[r²SCAN] MoPtO4 in P2/c, No. 13: cell volume V = 134.5 Å³, number of atoms in the cell = 12, volume per atom = 11.21 Å³
[HSE12s] Au3Pt in P4/mmm, No. 123: cell volume V = 67.56 Å³, number of atoms in the cell = 4
[rev-vdW-DF2] Ge3SbO4F3 in R3, No. 146: cell volume V (hexagonal axes, Z = 3) = 541.8 Å³, volume per atom = 16.42 Å³
[PBE] NaI in F-43m, No. 216: cell volume V = 366.7 Å³, number of formula units Z = 4, volume per atom = 45.83 Å³
[r²SCAN+rVV10] Y3Cu2 in P4/mbm: cell volume V (Z = 2) = 232.0 Å³, volume per atom = 23.20 Å³
[HSE06] ZnCa2NSb in P21/m, No. 11: cell volume V (10 atoms) = 220.7 Å³
[r²SCAN] Sn4Au3PtLa2 in P-4m2, No. 115: cell volume V (10 atoms) = 241.3 Å³
[HSE06] ordered In0.5Al0.5O in R-3m, No. 166: cell volume V (hexagonal axes, 12 atoms) = 139.9 Å³, volume per atom = 11.66 Å³